orthorhombic intermetallic Mn3PdAl4 [Pmmm, no. 47] was studied in r²SCAN, where its energy above hull equals 38 meV/atom, its cohesive energy equals 3.96 eV/atom, its states at Fermi level equals 0.44 per eV per atom, its unenhanced Sommerfeld coefficient equals 8.40 mJ/(mol K²) and its density equals 5.64 g/cm³.
Measurements on Rb (Im-3m) find a standard entropy of 76.8 J/(mol K) (bcc, 298 K). Within r²SCAN, bcc rubidium (Rb) (remark: At 298 K the displacement of Rb is too large for harmonic theory to hold) is found to have a vibrational entropy (50 K) of 30.8 J/(mol K), a vibrational entropy (100 K) of 47.4 J/(mol K), a vibrational entropy (200 K) of 64.5 J/(mol K), a vibrational entropy (298 K) of 74.5 J/(mol K), a vibrational entropy (600 K) of 91.9 J/(mol K) and a vibrational entropy (1000 K) of 104.6 J/(mol K).
rhombohedral P2TeSe6 [R3, no. 146] was studied in r²SCAN+rVV10, where its isochoric heat capacity (50 K) equals 90.9 J/(mol K), its isochoric heat capacity (100 K) equals 145.8 J/(mol K), its isochoric heat capacity (200 K) equals 189.0 J/(mol K), its isochoric heat capacity (298 K) equals 205.2 J/(mol K), its isochoric heat capacity (600 K) equals 219.6 J/(mol K) and its isochoric heat capacity (1000 K) equals 222.3 J/(mol K).
Within r²SCAN, tetragonal intermetallic MgPd5Bi [P4/mmm, no. 123] is found to have an energy above hull of 10 meV/atom, a cohesive energy of 3.89 eV/atom, a states at Fermi level of 0.35 per eV per atom, an unenhanced Sommerfeld coefficient of 5.81 mJ/(mol K²), a density of 10.41 g/cm³ and a formation energy with spin-orbit coupling of -0.366 eV/atom.
Within r²SCAN, hexagonal Sc4GeSiC2 [P-6m2, no. 187] is found to have an energy above hull of 78 meV/atom, a cohesive energy of 5.68 eV/atom, a states at Fermi level of 0.17 per eV per atom, an unenhanced Sommerfeld coefficient of 3.20 mJ/(mol K²) and a density of 3.83 g/cm³.
the tetragonal intermetallic Hf2RhAu3(110) surface [P4mm, no. 99] (4.9 Å thick film) was studied in PBEsol+DMFT, where its electronic heat capacity coefficient γ equals 10.824 mJ/(mol K²).
tetragonal intermetallic Ba2Pd4SnBi3 [P-4m2, no. 115] was studied in r²SCAN+rVV10, where its energy above hull equals 29 meV/atom, its cohesive energy equals 4.05 eV/atom, its states at Fermi level equals 0.53 per eV per atom, its unenhanced Sommerfeld coefficient equals 12.4 mJ/(mol K²), its density equals 9.41 g/cm³ and its formation energy with spin-orbit coupling equals -0.682 eV/atom.
monoclinic intermetallic V4W3Cr2 [C2/m, no. 12] was studied in r²SCAN, where its energy above hull equals 53 meV/atom, its cohesive energy equals 5.51 eV/atom, its states at Fermi level equals 0.73 per eV per atom, its unenhanced Sommerfeld coefficient equals 15.48 mJ/(mol K²), its density equals 11.61 g/cm³ and its formation energy with spin-orbit coupling equals 0.004 eV/atom.
orthorhombic intermetallic La2Co3 [Immm, no. 71] was studied in r²SCAN, where its energy above hull equals 38 meV/atom, its cohesive energy equals 4.43 eV/atom, its states at Fermi level equals 0.57 per eV per atom, its unenhanced Sommerfeld coefficient equals 6.75 mJ/(mol K²) and its density equals 7.60 g/cm³.
Within r²SCAN, orthorhombic ruthenium aluminum germanide Ru6Al5Ge [Cmmm, no. 65] is found to have an energy above hull of 0.0 meV/atom, a cohesive energy of 5.63 eV/atom, a states at Fermi level of 0.70 per eV per atom, an unenhanced Sommerfeld coefficient of 19.8 mJ/(mol K²) and a density of 8.49 g/cm³.
CuInTeS [Cc] was studied in r²SCAN+rVV10, where its vibrational entropy (50 K) equals 24.8 J/(mol K), its vibrational entropy (100 K) equals 61.2 J/(mol K), its vibrational entropy (200 K) equals 116.0 J/(mol K), its vibrational entropy (298 K) equals 152.4 J/(mol K), its vibrational entropy (600 K) equals 220.0 J/(mol K) and its vibrational entropy (1000 K) equals 270.4 J/(mol K).
Within PBEsol+DMFT, TaW2Mo5 [P4/mmm] is found to have an electronic heat capacity coefficient γ of 10.112 mJ/(mol K²).